According to DFT-PBEsol, AuCu3-type ScPd₃ has a cell volume (Z = 1) of 61.36 Å³. At the rev-vdW-DF2 level, In₃GaTeSe₃ in #8 shows a volume of the unit cell (16 atoms) of 480.0 Å³ and a volume per atom of 30.00 Å³. At the MACE-MPA-0+D3(BJ) (machine-learned potential) level, WMoSe₃S in #156 shows a unit-cell volume of 119.0 Å³, a number of formula units Z of 1 and a volume per atom of 19.83 Å³. According to SG4, Pd₅Pb₇ in #107 has a conventional cell volume of 540.6 Å³ and a number of formula units Z of 2. At the rev-vdW-DF2 level, GeSiSe3 in C2/m shows a volume of the conventional unit cell of 499.4 Å³ and a number of formula units Z of 4. According to PET-OMAD-S (machine-learned potential), monoclinic NbTe₂ in #12 has a volume of the unit cell (Z = 6) of 457.2 Å³. At the DFT-HSE06 level, NaLiSeO4 in F-43m shows a unit-cell volume (Z = 4) of 512.5 Å³ and a volume per atom of 18.30 Å³. At the DFT-PBE level, PbSbO2Br in I4mm shows a unit cell volume (Z = 2) of 204.7 Å³. At the Stillinger-Weber (force field) level, Cd₃Se₂Te in #156 shows a unit-cell volume of 356.2 Å³ and a number of formula units Z of 2. According to DFT-r2SCAN, Sr₂LaFe₃O₉ in #164 has a unit-cell volume (15 atoms) of 171.5 Å³. At the PET-OMat-S (machine-learned potential) level, Heusler LiAg2Sn in Fm-3m shows a volume of the conventional unit cell (16 atoms) of 300.1 Å³ and a volume per atom of 18.76 Å³. At the r2SCANh level, FeCo₂Sn₄ in #12 shows a cell volume (Z = 2) of 270.5 Å³. According to SevenNet-0 (machine-learned potential), Ir7GeSi6 in P4/mmm has a cell volume (14 atoms) of 201.0 Å³. At the r2SCAN+D3(BJ) level, Sb₂Te₃ in #166 shows a cell volume (hexagonal axes, Z = 3) of 490.4 Å³ and a volume per atom of 32.69 Å³. According to r2SCAN+rVV10, Ni2ZrCN4 in Pmm2 has a unit-cell volume of 1225 Å³ and a number of atoms in the cell of 80. According to CHGNet 0.3.0+D3(BJ) (machine-learned potential), InSCl in #156 (remark: doubtful: it relaxed to a cell whose proportions differ from the given one's by over 8%) has a volume of the unit cell (3 atoms) of 82.78 Å³ and a volume per atom of 27.59 Å³. At the DFT (LDA) level, SnS₂ in #227 shows a unit cell volume (Z = 16) of 1071 Å³. According to DFT-r2SCAN, Pr4As3 in I-43d has a unit cell volume (28 atoms) of 753.2 Å³ and a volume per atom of 26.90 Å³. According to DFT-HSE06, Ni₃Ag in #25 (remark: doubtful) has a unit cell volume (Z = 1) of 53.40 Å³. At the MACE-MPA-0 (machine-learned potential) level, NaSr2O6I in Fm-3m shows a conventional cell volume of 555.0 Å³ and a number of formula units Z of 4. According to PET-OMAD-S (machine-learned potential), Cu₄HfS₄ in #121 has a unit-cell volume of 317.4 Å³ and a number of formula units Z of 2. According to PET-OMAD-S (machine-learned potential), Cd₄MgZnSe₂Te₄ in #156 has a unit cell volume of 369.3 Å³, a number of atoms in the cell of 12 and a volume per atom of 30.77 Å³. At the PBE+D3 level, beta-InSe shows a volume of the conventional unit cell of 240.9 Å³ and a number of formula units Z of 4. At the r2SCAN+rVV10 level, SrAg₂Te₂ in #15 shows a cell volume V (Z = 4) of 606.4 Å³.